amorphous B44N30H18C8 at 1.921 g/cm³ by r2SCAN with HSE06's shift (remark: a learned potential made the glass; this method failed a lab check: refractive index) → refractive index at 633 nm 2.136
amorphous Zn34Al26Sn23In17 oxide by r2SCAN with HSE06's shift (remark: a learned potential made the glass) → refractive index at 633 nm 1.951
non-crystalline SiBCH (atomic ratio Si:B:C:H = 14:52:14:20, mass density 2.063 g cm⁻³) by r2SCAN with HSE06's shift (remark: a learned potential made the glass; this method failed a lab check: refractive index) → refractive index at 633 nm 3.108
non-crystalline In0.68Mg0.18Al0.14O1.41 by r2SCAN with HSE06's shift (remark: a learned potential made the glass) → refractive index at 633 nm 1.999
amorphous Si65N18O9C8 at 2.671 g/cm³ by r2SCAN with HSE06's shift (remark: a learned potential made the glass; this method failed a lab check: refractive index) → refractive index at 633 nm 3.241
non-crystalline In0.68Ga0.25Al0.07Ox by r2SCAN with HSE06's shift (remark: a learned potential made the glass) → refractive index at 633 nm 2.037
amorphous C43H21Si36 (ρ = 2.476 g/cm³) by r2SCAN with HSE06's shift (remark: a learned potential made the glass; this method failed a lab check: refractive index) → refractive index at 633 nm 2.490
non-crystalline Si-N-C (31 at.% N and 23 at.% C, balance Si, mass density 2.801 g cm⁻³) by r2SCAN with HSE06's shift (remark: a learned potential made the glass; this method failed a lab check: refractive index) → refractive index at 633 nm 2.436
non-crystalline Sn0.3Ga0.27Zn0.23In0.2O1.53 by r2SCAN with HSE06's shift (remark: a learned potential made the glass) → refractive index at 633 nm 2.021
amorphous Si77N13H10 at 2.228 g/cm³ by r2SCAN with HSE06's shift (remark: a learned potential made the glass; this method failed a lab check: refractive index) → refractive index at 633 nm 3.843